Calculated properties

formula & space group & theory & remark & energy of mixing from NaF and NaCl in the Fm-3m structure [meV/atom] \\
\hline
cubic Na4ClF3 & Pm-3m & r2SCAN & doubtful: it includes the strain energy of another functional's geometry & 136.2 \\